Simulation summary

FeO (space group P2_1/c, no. 14) / a test of r²SCAN+U's magnetic order (no splitting calculated) (remark: not an altermagnet) / HSE06 mean altermagnetic band splitting 0.000 eV
Pb3SrTa2Se9 (space group P-3m1) / DFT (r2SCAN) / calculated VBM–CBM gap 0.48 eV